DFT results

Compound; Space group; Case; Theory; Remark; Result
colusite Cu13Ge3MoS16; -; -; r²SCAN; metallic, and in good metals electrons carry most of the heat; "ratio of bulk to shear moduli (K/G) 2.36; compressional wave velocity 5.31 km/s; speed of sound (transverse waves) 2.77 km/s; average sound speed v_avg 3.09 km/s; Debye temperature 353 K; minimum phonon thermal conductivity 0.89 W/(m K)"
ZrNiP2; P4/nmm; -; r²SCAN; -; "volume-normalized absorption cross section of a small nanosphere in water (400–700 nm) 13 μm²/μm³; volume-normalized absorption cross section of a small nanosphere in water (700–1350 nm) 4.3 μm²/μm³"
Mg14MnVO16; Pmmm; -; r2SCAN+U; -; volume per atom 9.5 Å³ per atom
lanthanum zirconate (La2Zr2O7); C2/m, No. 12; Al_{Zr}; r2SCAN with HSE06 band edges; further charges may be stable; "double donor level (1+/2+) above Ev 0.83 eV; double donor level (1+/2+) below Ec 4.81 eV"
In2TaBr6; P-1; -; HSE; -; size of the largest magnetic moment inside any tantalum atomic sphere 0.59 μB
CrTi3CN; Amm2, No. 38; up-up-down spin configuration; WC; doubtful: it includes the strain energy of another functional's geometry; E − E(FM start) -2.127 meV per Cr atom
zinc gallium selenide (ZnGa2Se4); P-42m, No. 111; Mg_{Ga}; r2SCAN with HSE06 band edges; further charges may be stable; "ZPL energy for electron capture by the 0 charge state 1.68 eV; relaxation energy E_rel (electron capture, initial charge 0) 0.43 eV; average phonon energy for electron capture in charge state 0 20 meV; lower limit on the Huang–Rhys factor for electron capture by a center of charge 0 21.8; classical CC-diagram barrier to nonradiative electron trapping by a defect of charge 0 0.92 eV; PL peak position for radiative electron capture by the 0 charge state 1.25 eV"
CuCo3Ti4; Pmmm, No. 47; -; r²SCAN; -; D(EF) 0.55 per eV per atom
NiB4; R-3m, No. 166; -1.6% isotropic strain within the (0001) plane; OFR2; -; volume per atom 7.2 Å³ per atom
L12 AlCu3; Pm-3m, No. 221; 600 K; r²SCAN; "metallic, and in good metals electrons carry most of the heat; by r2SCAN, their part is 180 W/(m K) at 300 K; the lattice part leaves out scattering by electrons, so may be too high"; "phonon thermal conductivity (κph) 3.8 W/(m K); κL (isotopically pure) 3.8 W/(m K); phonon thermal conductivity for a grain size of 100 nm 3.4 W/(m K); phonon thermal diffusivity 1.1 mm²/s; CV per unit volume 3.37 MJ/(m³ K); heat-capacity-weighted anharmonic phonon linewidth as a percentage of frequency 5.4"
FeBO3; Pnma; -; r2SCAN+U; -; "n-type DOS effective mass 18 m_0; effective density of states in the conduction band at 300 K 1.9e+21 cm⁻³; E(next same-spin CB) − E(lowest CB) 0.00 eV; hole effective mass 1.5 m_0; DOS effective mass m*_DOS (holes) 1.8 m_0; effective density of states in the valence band at 300 K 6e+19 cm⁻³"
InCuLa; P-62m, No. 189; -; r²SCAN; -; "n(In 5s) per atom summed over filled states 1.2; occupied In 5s band centre relative to EF -5.59 eV; n(In 5p) per atom summed over filled states 2.3; occupied In 5p band centre relative to EF -2.12 eV"
BiBa4PO; I4mm, No. 107; free carriers (electrons); HSE06 with spin–orbit coupling; -; "highest power factor normalised by the relaxation time at 300 K 2.6 ×10¹⁰ W/(m K² s); highest power factor normalised by the relaxation time at 600 K 6.9 ×10¹⁰ W/(m K² s)"
monoclinic hafnia; P21/c, No. 14; Vac_{O}-La_{Hf} complex; HSE; -; "binding energy Eb for La_{Hf}^{0} + Vac_{O}^{2+} → (La_{Hf}-Vac_{O})^{2+} (energy released on pairing) 0.70 eV; binding energy Eb for La_{Hf}^{1-} + Vac_{O}^{2+} → (La_{Hf}-Vac_{O})^{1+} (energy released on pairing) 1.27 eV; binding energy Eb for La_{Hf}^{1-} + Vac_{O}^{1+} → (La_{Hf}-Vac_{O})^{0} (energy released on pairing) 0.97 eV; binding energy Eb for La_{Hf}^{1-} + Vac_{O}^{0} → (La_{Hf}-Vac_{O})^{1-} (energy released on pairing) 0.40 eV; binding energy Eb for La_{Hf}^{1-} + Vac_{O}^{1-} → (La_{Hf}-Vac_{O})^{2-} (energy released on pairing) 0.22 eV"
Cd5Au3; I4/mcm, No. 140; -; r²SCAN; -; net magnetic moment μ 0.00 μ_B/atom
NpK3Br6; P21/c, No. 14; -; r2SCAN+rVV10; -; "shortest Np–Br distance 2.89 angstrom; shortest K–Br distance 3.18 angstrom"
CaAgZn; Ima2; -; r²SCAN; -; "hyperbolic bandwidth 0.00 eV; absorptive part ε2 of the interband dielectric function averaged from 800 to 2500 nm 42"
SnGa3MgP5; C2221, No. 20; -; the study of doping limits (r2SCAN, against HSE06's band edges); -; "upper limit of the Fermi level under n-type doping, measured down from the CBM 0.66 eV; E_pin(p-type) − E_VBM 0.90 eV; lower of the n-type and p-type doping limits 0.66 eV"
MoHoB4; Pbam, No. 55; -; r2SCAN+rVV10; -; "elongation ratio of the Wulff shape 1.031; equilibrium morphology flatness 1.03; Wulff area ratio A_{hkl}/A_total for the dominant form 34 %; weighted surface energy of the Wulff shape 2.93 J/m^2; formation energy E_f of 5 nm NPs -0.472 eV atom⁻¹; ECS sphericity 0.94"
Co2SrBa2O6; R-3m, No. 166; -; r2SCAN+U; -; Curie–Weiss θ -99 K
PbSnS2; P-3m1, No. 164; -; r²SCAN; -; volume per atom 26.0 Å³ per atom
Sc3Ru4Ga; P4/mmm; -; r²SCAN; -; "C11 260 GPa; C12 123 GPa; C13 104 GPa; C33 286 GPa; C44 59.5 GPa; C66 69.4 GPa"
GaCoBa2; R3m, No. 160; -; rev-vdW-DF2; -; softest optical mode frequency at q = 0 (negative if unstable) 37.41 cm-1
Cr2(SO4)3; R-3; -; r2SCAN+U; -; "1D u_rms(Cr) at 0 K 0.038 angstrom; 1D u_rms(S) at 0 K 0.039 angstrom; 1D u_rms(O) at 0 K 0.060 angstrom"